Calculated properties

monoclinic C10H8O6Zn in C2/c
functional: r2SCAN+rVV10
vib. entropy (50 K): 35 J/(mol K)
vib. entropy (100 K): 90 J/(mol K)
vib. entropy (200 K): 195 J/(mol K)
vib. entropy (298 K): 285 J/(mol K)
vib. entropy (600 K): 518 J/(mol K)
vib. entropy (1000 K): 750 J/(mol K)

tetragonal BaSrMnO4 in I4mm
functional: r2SCAN+U
vib. entropy (50 K): 9.1 J/(mol K)
vib. entropy (100 K): 38.5 J/(mol K)
vib. entropy (200 K): 102.9 J/(mol K)
vib. entropy (298 K): 156.1 J/(mol K)
vib. entropy (600 K): 266.7 J/(mol K)
vib. entropy (1000 K): 352.8 J/(mol K)

orthorhombic MnMoTeO6 in P21212
functional: r2SCAN+U+rVV10
vib. entropy (50 K): 17.1 J/(mol K)
vib. entropy (100 K): 56.7 J/(mol K)
vib. entropy (200 K): 135.0 J/(mol K)
vib. entropy (298 K): 198.0 J/(mol K)
vib. entropy (600 K): 332.1 J/(mol K)
vib. entropy (1000 K): 440.1 J/(mol K)

orthorhombic LiCrSnS4 in Imma
functional: r²SCAN
vib. entropy (50 K): 11.9 J/(mol K)
vib. entropy (100 K): 43.4 J/(mol K)
vib. entropy (200 K): 116.2 J/(mol K)
vib. entropy (298 K): 173.6 J/(mol K)
vib. entropy (600 K): 287.0 J/(mol K)
vib. entropy (1000 K): 374.5 J/(mol K)

rhombohedral Rb2K2HgSb2 in R-3m
functional: r2SCAN+rVV10
vib. entropy (50 K): 95.2 J/(mol K)
vib. entropy (100 K): 191.1 J/(mol K)
vib. entropy (200 K): 303.8 J/(mol K)
vib. entropy (298 K): 372.4 J/(mol K)
vib. entropy (600 K): 493.5 J/(mol K)
vib. entropy (1000 K): 582.4 J/(mol K)

LiTa3O8 in C2/c
functional: r²SCAN
vib. entropy (50 K): 16 J/(mol K)
vib. entropy (100 K): 55 J/(mol K)
vib. entropy (200 K): 146 J/(mol K)
vib. entropy (298 K): 227 J/(mol K)
vib. entropy (600 K): 403 J/(mol K)
vib. entropy (1000 K): 548 J/(mol K)

tetragonal ErAgTe2 in P-421m
functional: r2SCAN+rVV10
vib. entropy (50 K): 39.6 J/(mol K)
vib. entropy (100 K): 89.6 J/(mol K)
vib. entropy (200 K): 152.4 J/(mol K)
vib. entropy (298 K): 191.2 J/(mol K)
vib. entropy (600 K): 260.4 J/(mol K)
vib. entropy (1000 K): 311.2 J/(mol K)

orthorhombic BaZnMnTe3 in Cmcm
functional: r2SCAN+rVV10
vib. entropy (50 K): 53.4 J/(mol K)
vib. entropy (100 K): 126.6 J/(mol K)
vib. entropy (200 K): 220.2 J/(mol K)
vib. entropy (298 K): 278.4 J/(mol K)
vib. entropy (600 K): 381.6 J/(mol K)
vib. entropy (1000 K): 457.8 J/(mol K)

monoclinic MoMn2P12 in C2/c
functional: r²SCAN
vib. entropy (50 K): 4 J/(mol K)
vib. entropy (100 K): 39 J/(mol K)
vib. entropy (200 K): 154 J/(mol K)
vib. entropy (298 K): 264 J/(mol K)
vib. entropy (600 K): 495 J/(mol K)
vib. entropy (1000 K): 680 J/(mol K)

triclinic C4H4ON2S in P-1
functional: r2SCAN+rVV10
vib. entropy (50 K): 19 J/(mol K)
vib. entropy (100 K): 48 J/(mol K)
vib. entropy (200 K): 96 J/(mol K)
vib. entropy (298 K): 137 J/(mol K)
vib. entropy (600 K): 246 J/(mol K)
vib. entropy (1000 K): 356 J/(mol K)

GdAlO3 perovskite in Pnma
functional: r²SCAN
vib. entropy (50 K): 5.0 J/(mol K)
vib. entropy (100 K): 19.0 J/(mol K)
vib. entropy (200 K): 53.0 J/(mol K)
vib. entropy (298 K): 85.5 J/(mol K)
vib. entropy (600 K): 158.5 J/(mol K)
vib. entropy (1000 K): 219.0 J/(mol K)

rhombohedral Li4SrBi2 in R-3m
functional: r²SCAN
vib. entropy (50 K): 38.5 J/(mol K)
vib. entropy (100 K): 93.1 J/(mol K)
vib. entropy (200 K): 179.2 J/(mol K)
vib. entropy (298 K): 240.1 J/(mol K)
vib. entropy (600 K): 356.3 J/(mol K)
vib. entropy (1000 K): 443.8 J/(mol K)

Cu2GeS3 in Cmc21
functional: r²SCAN
vib. entropy (50 K): 19.8 J/(mol K)
vib. entropy (100 K): 60.0 J/(mol K)
vib. entropy (200 K): 130.8 J/(mol K)
vib. entropy (298 K): 182.4 J/(mol K)
vib. entropy (600 K): 281.4 J/(mol K)
vib. entropy (1000 K): 356.4 J/(mol K)
observed: Cu2GeS3 (Cc): standard entropy 189 J/(mol K) (298 K, EMF)

rhombohedral Ba2EuTaO6 in R-3
functional: r²SCAN
vib. entropy (50 K): 30 J/(mol K)
vib. entropy (100 K): 92 J/(mol K)
vib. entropy (200 K): 198 J/(mol K)
vib. entropy (298 K): 276 J/(mol K)
vib. entropy (600 K): 435 J/(mol K)
vib. entropy (1000 K): 558 J/(mol K)

AgSiP in R3m
functional: r²SCAN
vib. entropy (50 K): 19.2 J/(mol K)
vib. entropy (100 K): 39.0 J/(mol K)
vib. entropy (200 K): 70.5 J/(mol K)
vib. entropy (298 K): 94.5 J/(mol K)
vib. entropy (600 K): 142.5 J/(mol K)
vib. entropy (1000 K): 179.7 J/(mol K)

triclinic BaCuO2(O2) in P-1
functional: r²SCAN
vib. entropy (50 K): 16.2 J/(mol K)
vib. entropy (100 K): 48.0 J/(mol K)
vib. entropy (200 K): 104.4 J/(mol K)
vib. entropy (298 K): 148.2 J/(mol K)
vib. entropy (600 K): 238.8 J/(mol K)
vib. entropy (1000 K): 311.4 J/(mol K)